[r²SCAN+rVV10] Rb4KNaBi2 (P-6m2): distance to the next valence band = 0.00 eV
[r²SCAN+rVV10] Sr5P8 (C2/m): distance to the next valence band = 0.28 eV
[r²SCAN+rVV10] C6H8KN5O2 (C2/c): distance to the next valence band = 0.00 eV
[r²SCAN+rVV10] BaAgSbSe3 (P21/m): distance to the next valence band = 0.09 eV
[r²SCAN] Rb3(CO3)F (R-3c): distance to the next valence band = 0.00 eV
[r²SCAN+rVV10] KPtPaSe3 (Cmcm): distance to the next valence band = 0.03 eV
[r²SCAN] MgZrRhIn (F-43m): distance to the next valence band = 0.00 eV
[r²SCAN] AcRe2O8Br (C2/m): distance to the next valence band = 0.02 eV